{"compound": "LiCu2Al", "space_group": "P63/mmc", "method": "r²SCAN", "calculated energy band gap [eV]": 0.00}